Simulation summary

crystal & space group & functional & remark & result \\
\hline
Ca$_{3}$BiRu$_{4}$O$_{14}$ & R$\bar{3}$m, rhombohedral & r²SCAN & - & energy above the convex hull 0.0 meV per atom; atomisation energy per atom 5.18 eV atom⁻¹; density 6.02 g/cm^3; ΔH$_{f}$ (incl. SOC) -1.819 eV atom⁻¹ \\
CsKSiSeS2 & C2/m & r²SCAN+rVV10 & - & energy above the convex hull 2 meV per atom; atomisation energy per atom 3.84 eV atom⁻¹; density 3.11 g/cm^3 \\
Zr$_{3}$Ru$_{4}$Sn & R$\bar{3}$m, rhombohedral & r²SCAN & - & energy above the convex hull 1 meV per atom; atomisation energy per atom 6.38 eV atom⁻¹; density 9.70 g/cm^3; ΔH$_{f}$ (incl. SOC) -0.685 eV atom⁻¹ \\
Eu$_{4}$OBr$_{6}$ & P6$_{3}$mc, hexagonal & r²SCAN+rVV10 & - & energy above the convex hull 0.0 meV per atom; atomisation energy per atom 4.46 eV atom⁻¹; density 6.02 g/cm^3 \\
Rb$_{2}$Np$_{3}$ZrO$_{12}$ & R$\bar{3}$m, rhombohedral & r²SCAN & - & energy above the convex hull 40 meV per atom; atomisation energy per atom 6.02 eV atom⁻¹; density 5.93 g/cm^3; ΔH$_{f}$ (incl. SOC) -3.052 eV atom⁻¹ \\
Al$_{2}$SnO(BO$_{3}$)$_{2}$ & R32, rhombohedral & r²SCAN & - & energy above the convex hull 118 meV per atom; atomisation energy per atom 6.16 eV atom⁻¹; density 3.05 g/cm^3; ΔH$_{f}$ (incl. SOC) -2.594 eV atom⁻¹ \\
RbNaCaCl$_{4}$ & Imma, orthorhombic & r²SCAN+rVV10 & - & energy above the convex hull 92 meV per atom; atomisation energy per atom 3.76 eV atom⁻¹; density 2.23 g/cm^3 \\
Th$_{2}$Te$_{3}$O$_{11}$ & P2$_{1}$/c, monoclinic & r²SCAN & - & energy above the convex hull 1 meV per atom; atomisation energy per atom 5.36 eV atom⁻¹; density 7.74 g/cm^3; ΔH$_{f}$ (incl. SOC) -2.224 eV atom⁻¹ \\
Mg$_{3}$Se$_{2}$S & Immm, orthorhombic & r²SCAN & - & energy above the convex hull 18 meV per atom; atomisation energy per atom 3.71 eV atom⁻¹; density 3.73 g/cm^3 \\
C8H22CeCl3O3 & P-1 & r²SCAN+rVV10 & - & energy above the convex hull 51 meV per atom; atomisation energy per atom 4.16 eV atom⁻¹; density 1.83 g/cm^3 \\
Na3Sm2YS6 & C2/m & r²SCAN & 4f levels left out & energy above the convex hull 1 meV per atom; density 3.86 g/cm^3 \\
MgNi$_{4}$CoO$_{8}$ & P$\bar{1}$, triclinic & r²SCAN+U & - & energy above the convex hull 30 meV per atom; density 5.31 g/cm^3 \\
La2FeSbO7 & Imma & r²SCAN+U & - & energy above the convex hull 18 meV per atom; density 6.36 g/cm^3; ΔH$_{f}$ (incl. SOC) -2.735 eV atom⁻¹ \\
C$_{4}$H$_{4}$N$_{4}$O & P2$_{1}$/c, monoclinic & r²SCAN+rVV10 & - & energy above the convex hull 506 meV per atom; atomisation energy per atom 4.64 eV atom⁻¹; density 1.48 g/cm^3 \\
RbHg$_{2}$BSe$_{4}$ & I222, orthorhombic & r²SCAN+rVV10 & - & energy above the convex hull 26 meV per atom; atomisation energy per atom 2.92 eV atom⁻¹; density 6.36 g/cm^3; ΔH$_{f}$ (incl. SOC) -0.498 eV atom⁻¹ \\
RbYPuBr6 & P-31c, No. 163 & r²SCAN+rVV10 & - & energy above the convex hull 38 meV per atom; atomisation energy per atom 3.96 eV atom⁻¹; density 4.33 g/cm^3; ΔH$_{f}$ (incl. SOC) -1.947 eV atom⁻¹ \\